First-principles data

| Formula | Space group | Theory | Result |
|---|---|---|---|
| Cu4 Sn1 Zr1 | #216 | HSE | unit cell volume (Z = 4) 362.2 Å³; volume per atom 15.09 Å³ |
| Cd1 Fe1 | #191 | r²SCAN | unit cell volume (12 atoms) 219.1 Å³ |
| Pd1 Zn2 Zr1 | #11 | r²SCAN | unit cell volume 131.4 Å³; number of atoms in the cell 8 |
| O6 Rh3 V1 | #146 | r²SCAN+U | unit cell volume (hexagonal axes, 30 atoms) 314.1 Å³ |
| Au3 Cu1 | #59 | PET-OMat-S (machine-learned potential) | unit cell volume 132.3 Å³; number of atoms in the cell 8 |
| Co3 Mo1 Si5 | #156 | GGA-PBEsol | unit cell volume 117.0 Å³; number of formula units Z 1 |
| tetragonal SnP | - | r²SCAN | unit cell volume (Z = 2) 89.60 Å³ |
| Cd2 Hg1 Mg1 Te4 | #156 | PET-OMat-S (machine-learned potential) | unit cell volume 288.2 Å³; number of formula units Z 1 |
| 8H-ZnS | - | GGA-PBEsol | unit cell volume (Z = 8) 307.8 Å³; volume per atom 19.24 Å³ |
| monoclinic ZrO2 | P21/c | PET-OMat-S (machine-learned potential) | unit cell volume (12 atoms) 144.5 Å³ |
| Cl1 Nb1 O3 Sn1 | #9 | r²SCAN | unit cell volume (24 atoms) 418.3 Å³; volume per atom 17.43 Å³ |
| Ba2 O6 Sn1 Ti1 | #225 | TPSS | unit cell volume 543.2 Å³; number of formula units Z 4; volume per atom 13.58 Å³ |